Computed values

Formula & Method & Valence offset (film less substrate) [eV] & Conduction offset (film less substrate) [eV] \\
\hline
RuGe(110) [P2$_{1}$3]/LiZnN(110) [F$\bar{4}$3m] & r2SCAN+rVV10 with HSE06 band edges & 0.90 & -0.45 \\
SrO(100) [Fm$\bar{3}$m]/AlNbO$_{4}$(001) [C2/m] & r2SCAN+rVV10 with HSE06 band edges & 1.97 & 1.63 \\
MoTe$_{2}$(0001) [P6$_{3}$/mmc]/Hf$_{2}$N$_{2}$S(0001) [P$\bar{3}$m1] & r2SCAN+rVV10 with HSE06 band edges & -0.07 & -0.61 \\
Ca$_{5}$P$_{3}$O$_{12}$F(10$\bar{1}$1) [P6$_{3}$/m]/PbTiO$_{3}$(100) [P4mm] & r2SCAN+rVV10 with HSE06 band edges & -1.36 & 3.32 \\